First-principles data

MACE-MPA-0 (machine-learned potential) gives CaGdIrPt [Amm2] a unit cell volume (Z = 2) of 183.5 Å³ and a volume per atom of 22.94 Å³.
GGA-PBEsol gives In3Se2S [Immm] a unit cell volume (12 atoms) of 284.2 Å³ and a volume per atom of 23.68 Å³.
r2SCAN meta-GGA gives ordered AcLa2O4I0.5Br0.5 [I4/mmm] a unit cell volume of 681.4 Å³ and a number of atoms in the cell of 32.
r2SCAN meta-GGA gives SrCdSi [P63/mmc] a unit cell volume of 159.2 Å³ and a number of atoms in the cell of 6.
optB88-vdW predicts that Ag2ZnGeSeTe3 [Cm] has a unit cell volume of 489.8 Å³ and a number of atoms in the cell of 16.
r2SCAN meta-GGA predicts that Ba2AuCu [Fm-3m] has a unit cell volume (Z = 4) of 497.0 Å³.
r2SCAN, at 300 K with vibrations predicts that γ-Ge3N4 has a unit cell volume (Z = 8) of 560.0 Å³.
MACE-MPA-0 (machine-learned potential) gives AgBi3O6 [P2/m] a unit cell volume of 159.8 Å³ and a number of formula units Z of 1.
PET-MAD-S 1.6+D3(BJ) (machine-learned potential) predicts that K2MgBrClI2 [Immm] has a unit cell volume (14 atoms) of 459.5 Å³.
rev-vdW-DF2 gives TiSnS2Se2 [P-3m1] a unit cell volume of 270.6 Å³ and a number of formula units Z of 2.
PET-MAD-S 1.6+D3(BJ) (machine-learned potential) gives YTeBr [Pmmn] a unit cell volume (6 atoms) of 207.4 Å³ and a volume per atom of 34.57 Å³.
r2SCAN+rVV10 predicts that Zr2PON [Pnnm] has a unit cell volume of 287.8 Å³ and a number of atoms in the cell of 20.
HSE06 hybrid DFT gives Rh2Cd3 [P-3m1] a unit cell volume of 95.21 Å³ and a number of formula units Z of 1.
PET-OMat-S (machine-learned potential) predicts that ScInGaN3 [C2/m] has a unit cell volume of 275.6 Å³ and a number of atoms in the cell of 24.
r2SCAN meta-GGA predicts that ZrCo4Rh5 [P4/m] has a unit cell volume of 136.0 Å³ and a number of atoms in the cell of 10.
rigid-ion Morse (force field) gives Ba3GeO5 [I4/mcm] a unit cell volume (36 atoms) of 635.0 Å³.